[DFT-r2SCAN] AlB2-type uranium diboride, (10-10)-oriented surface: surface formation energy = 2.91 J m⁻²
[MACE-MPA-0 (machine-learned potential)] calcium orthostannate (Ca2SnO4) (Pbam, No. 55), (100)-oriented surface, slab thickness = 5.7 Å: surface formation energy = 1.52 J m⁻²
[DFT-r2SCAN] Ge4Te3S (Pmn2_1, No. 31), (110)-oriented surface: surface formation energy = 0.15 J m⁻²
[r²SCAN+rVV10] SnSrP (P4/nmm, No. 129), (110)-oriented surface, SnSrP-terminated, with SnSrP beneath: surface formation energy = 0.54 J m⁻²
[DFT-r2SCAN] Mn2Co3 (R-3m), (01-15) surface: surface formation energy = 2.34 J m⁻²
[DFT-r2SCAN] Pd3MnGe2 (P-62m, No. 189), (0001)-oriented surface: surface formation energy = 1.36 J m⁻²
[DFT-r2SCAN] WNa6N4 (P4_2/nmc, No. 137), (001)-oriented surface: surface formation energy = 0.80 J m⁻²
[DFT-r2SCAN] TiW2CoB3 (Cmcm), (010) surface, no spin: surface formation energy = 3.55 J m⁻²
[DFT-r2SCAN] Pr3Rh7Pd2 (R-3m), (01-12) surface: surface formation energy = 1.74 J m⁻²
[r²SCAN+U] MoGaF6 (R-3, No. 148), (0001)-oriented surface, terminated by half a layer of Ga, with 3 F beneath: surface formation energy = 1.46 J m⁻²
[DFT-r2SCAN] hexagonal tungsten mononitride (P-6m2, No. 187), (10-10)-oriented surface: surface formation energy = 1.54 J m⁻²
[r²SCAN+rVV10+SOC] Mo5Nb4Ti (P4/mmm, No. 123), (110)-oriented surface, slab thickness = 4.5 Å (remark: doubtful: it includes the strain energy of another functional's geometry): surface formation energy = 2.95 J m⁻²
[DFT-r2SCAN] ThAl8CdCu6O24 (Pm-3, No. 200), (211)-oriented surface (remark: may be polar): surface formation energy = 1.85 J m⁻²
[r²SCAN+rVV10] ZnHg3S4 (P-43m, No. 215), (110)-oriented surface, terminated by half a layer of Hg, with S beneath: surface formation energy = 0.54 J m⁻²
[r²SCAN+rVV10] MgHg3Te4 (P-43m), (100) surface: surface formation energy = 0.23 J m⁻²
[DFT-r2SCAN] Bi2ErO4Cl (P4/mmm, No. 123), (001)-oriented surface, terminated by half a layer of Cl, with Bi beneath: surface formation energy = 0.39 J m⁻²